* PbYbCuSe₃ [Pnma, no. 62]: r2SCAN first-neighbor distance r(Cu–Se) 2.42 Å, first-neighbor distance r(Yb–Se) 2.84 Å, first-neighbor distance r(Pb–Se) 3.10 Å
* NiSe5 [Cmmm]: r2SCAN+rVV10 first-neighbor distance r(Ni–Se) 2.42 Å, first-neighbor distance r(Se–Se) 2.62 Å
* LuMnF6 [I4/mmm]: r2SCAN+U first-neighbor distance r(Mn–F) 1.87 Å, first-neighbor distance r(Lu–F) 2.09 Å
* Ba₂PuO₅ [C2/c, no. 15]: r2SCAN first-neighbor distance r(Pu–O) 1.96 Å, first-neighbor distance r(Ba–O) 2.61 Å
* DyCl₃ [Cmcm, no. 63]: r2SCAN+rVV10 first-neighbor distance r(Dy–Cl) 2.65 Å
* MgBeSi₂As₄ [I4̄, no. 82]: r2SCAN first-neighbor distance r(Be–As) 2.31 Å, first-neighbor distance r(Si–As) 2.36 Å, first-neighbor distance r(Mg–As) 2.54 Å
* Y2AuGe3 [Fmmm]: r2SCAN first-neighbor distance r(Ge–Ge) 2.42 Å, first-neighbor distance r(Au–Ge) 2.45 Å, first-neighbor distance r(Y–Ge) 3.14 Å, first-neighbor distance r(Y–Au) 3.18 Å
* SrMgCu₂Si₂ [P3̄m1, no. 164]: r2SCAN first-neighbor distance r(Cu–Si) 2.42 Å, first-neighbor distance r(Mg–Cu) 2.69 Å, first-neighbor distance r(Sr–Si) 3.24 Å
* Sm₂ReC₂ [Pnma, no. 62]: r2SCAN first-neighbor distance r(Re–C) 1.90 Å, first-neighbor distance r(Sm–C) 2.55 Å
* Rb3K3CrCl8 [C2/m]: r2SCAN+U+rVV10 first-neighbor distance r(Cr–Cl) 2.45 Å, first-neighbor distance r(K–Cl) 3.08 Å, first-neighbor distance r(Rb–Cl) 3.20 Å
* CaAc₂RhO₆ [P2₁/c, no. 14]: r2SCAN first-neighbor distance r(Rh–O) 1.98 Å, first-neighbor distance r(Ca–O) 2.24 Å, first-neighbor distance r(Ac–O) 2.52 Å
* Y₄Cu₃In [R3̄m, no. 166]: r2SCAN first-neighbor distance r(Y–Cu) 2.90 Å, first-neighbor distance r(Y–In) 3.13 Å